Compound	Space group	System	Method	Remark	Result
CuAl2-type Fe₂B (312)	-	-	r²SCAN	-	E_surf 2.7 J/m²
Nb5Rh6Ga	Immm	-	r²SCAN	-	niobium 4d density of states at the Fermi energy per eV per niobium atom 0.64; rhodium 4d density of states at the Fermi energy per eV per rhodium atom 0.33; gallium 4s density of states at the Fermi energy per eV per gallium atom 0.030; gallium 4p density of states at the Fermi energy per eV per gallium atom 0.17
crystalline Mo₃Cd/amorphous Al₂O₃ gate stack, with 4.5 interfacial O atoms per nm²	-	-	r2SCAN with HSE06 band edges	a learned potential made the glass; doubtful	ΦBp 3.672 eV
Rb2CoTe3O12	R-3m	neutral O vacancy, O-rich	r2SCAN+U	-	formation enthalpy 1.2 eV
L12 Pt3Ag	Pm-3m	+1.6% uniaxial strain along [001], other dimensions held	rVV10	-	lowest zone-center optical phonon frequency (negative if imaginary) 107.5 cm-1
SrCdOTe	P63mc	-	r2SCAN+D3(BJ)-ATM	without LO-TO splitting	highest phonon wavenumber at q = 0 (without LO–TO splitting) 519 cm-1
double perovskite TaLuBa₂O₆	-	-	r²SCAN	-	density 8.19 g cm⁻³; energy above the convex hull of competing phases -100 meV/atom; E_coh 6.83 eV per atom
MnNiSbO₆	P3̄1c, no. 163	-	r2SCAN+U	-	Ni spin moment magnitude (with SOC) 1.79 μB; Mn spin moment magnitude (with SOC) 2.55 μB; O spin moment magnitude (with SOC) 0.18 μB
MgGeP₂	I4̄2d, no. 122	arsenic atom occupying a phosphorus lattice site, substituted fraction x = 1/16	r²SCAN	-	a-axis lattice constant 5.780 Å; length of lattice vector c 10.63 Å; average distance from the impurity site to the 4 nearest atoms 2.504 Å; volume change per atom 0.685 %
Y2Ni3ZnGa4	P-4m2	neutral Zn-on-Ni antisite (4-fold site), 30-atom cell	HSE06	-	D(E) averaged from about 0.4 eV below to about 0.4 eV above EF 0.440 states/eV per atom
PdKCl₂F	P4/mmm, no. 123	-	r²SCAN	-	Cl NQCC (absolute value) 39.8 MHz; highest nuclear quadrupole resonance frequency of chlorine 19.9 MHz; Vzz(F) 18.8 ×10²¹ V/m²; quadrupole asymmetry parameter for fluorine 0.00
YBa₂Se₃	C2/m, no. 12	-	r2SCAN+rVV10	-	average Bader volume per Ba atom 28.0 Å3; average Bader volume per Y atom 16.7 Å3; average Bader volume per Se atom 37.5 Å3
ordered W₀.₅Mo₀.₅Te₂	Cmm2, no. 35	atomically thin sheet, 1 monolayer	rVV10	-	mh* (harmonic average over directions) 0.551 m₀
FeMnP₂	Pmn2₁, no. 31	-	r²SCAN	-	bulk modulus B 98 GPa
Rh	Fm-3m	-	r²SCAN	-	r2SCAN square-wire resistivity ρ (w = 8 nm, T = 300 K, any SOC correction included) 9.4 μΩ·cm; Drude relaxation time at 300 K (r2SCAN, with any spin-orbit correction) 10.0 fs; ρph(77 K) from Ziman's formula (r2SCAN, with any SOC correction) 0.56 μΩ·cm; bare plasma frequency from the r2SCAN functional, after any correction for spin-orbit effects 10.32 eV; temperature coefficient of the phonon-limited resistivity at 300 K (r2SCAN, with any spin-orbit correction) 0.372 % per K; maximum-to-minimum directional resistivity ratio from r2SCAN with any spin-orbit coupling correction 1.00
WMn₂Ba₃O₉	P3̄m1, no. 164	-	r2SCAN+U	metallic, and in good metals electrons carry most of the heat	Pugh ratio (K/G) 1.89; longitudinal wave velocity 5.84 km/s; transverse wave speed cT 3.25 km/s; mean sound speed 3.62 km/s; Debye temperature TD 457 K; amorphous limit of the lattice thermal conductivity 1.2 W m-1 K-1